Calculated properties

orthorhombic In₅As₃Se₃ (space group No. 25) by r2SCAN and r2SCAN+rVV10 -> electronic permittivity 9.13, ionic permittivity 4.06, refractive index 3.02, birefringence 0.087, reflectance below the gap 0.253, electronic polarisability 55.7 Å³ per formula unit
triclinic ErWO₄Br (space group No. 2) by r²SCAN -> shear modulus 27.2 GPa, Young's modulus 71.1 GPa, Poisson ratio 0.31, density 6.70 g/cm³, hydrostatic bulk modulus 60.5 GPa, universal anisotropy index 1.2
SrPt3P (space group P4/nmm) by PBEsol + SOC -> electron phonon coupling lambda 1.25, three lowest branches share of lambda 61 %, superconducting temperature 7.0 K, superconducting temperature anisotropic 7.8 K, superconducting temperature by McMillan's formula 7.0 K, superconducting temperature by Allen and Dynes formula 7.7 K [observed: superconducting temperature 8.4 K (antiperovskite-based tetragonal)]
trigonal Al₄V₂O₉ (space group No. 165) by r2SCAN+U -> shear modulus 128 GPa, Young's modulus 328 GPa